DFT results

formula & symmetry & theory & volume of the conventional unit cell [Å³] & number of atoms in the cell & volume per atom [Å³] \\
\hline
RbV$_2$O$_5$ & Cc, No. 9 & r²SCAN & 532.2 & 32 & 16.63 \\